First-principles data

r2SCAN shifted to the HSE06 gap run on CaLu2O4 (space group Fd-3m) finished: lowest photon energy with direct absorption coefficient α_dir ≥ 10 μm⁻¹ = 6.24 eV, α_direct at λ = 589 nm = 0.00 per μm, ideal solar cell efficiency for a 0.5 μm thick absorber with direct absorption only = 0.0 %
r²SCAN run on Sr3Cu4Au2 (space group No. 12) finished: real permittivity ε′ at 633 nm = -4.3, imaginary permittivity ε″ at 633 nm = 11
r2SCAN with HSE06 band edges run on 4H-ZnS (space group No. 186), oxygen substituting for sulfur, site 2b at 1/3 2/3 0.44, in the growth that favours it most finished: formation energy (charge 0, Fermi level at VBM) = 0.61 eV, formation energy (charge -1, Fermi level at VBM) = 4.14 eV, formation energy (charge -2, Fermi level at VBM) = 7.86 eV
r²SCAN run on NiGaAs (space group F-43m) finished: stiffness matrix element C11 = 160 GPa, stiffness matrix element C12 = 102 GPa, stiffness matrix element C44 = 40.1 GPa
TPSSh run on corundum-type Mg4Ta2O9 (space group P-3c1), at 6 GPa finished: theoretical E_g^dir = 5.383 eV
r²SCAN run on olivine-type Mg2SnS4 finished: root mean square displacement (RMSD) of S along the crystallographic a axis at 298 K = 0.100 Å, root mean square displacement (RMSD) of S along the crystallographic b axis at 298 K = 0.102 Å, rms vibrational amplitude of sulfur in the c direction at 298 K = 0.093 Å
B1WC run on NiWO4 (space group No. 13), +1.5% biaxial strain in the (010) plane (remark: not the ground state) finished: net magnetization = 0.3 μB/atom
r2SCAN+rVV10 run on Cs2KTl2Br7 (space group No. 139) finished: theoretical band gap including spin-orbit coupling = 0.00 eV
r2SCAN+U run on BaLaFe2O6 (space group No. 123) finished: fractional change in magnetic moment per fractional change in volume = 0.11, bulk modulus B = 173 GPa
PBEsol + spin-orbit coupling run on A15 Zr3Au finished: highest phonon energy ħω_max = 30 meV
r²SCAN run on VCrPt6 (space group No. 187) finished: V-3d N(E_F) per eV per V atom = 1.68, Cr-3d N(E_F) per eV per Cr atom = 1.57, Pt-5d N(E_F) per eV per Pt atom = 1.08
r2SCAN+D3(BJ) run on TiSOCl6 (space group No. 2), -1% biaxial strain in the (001) plane finished: longest S–neighbour distance in the first coordination sphere = 1.460 Å, (001) out-of-plane strain = 0.829 %